Simulation summary

ThRh$_3$ (Pm$\bar{3}$m, No. 221) by PBE0 -> unit cell volume (Z = 1) 68.32 Å³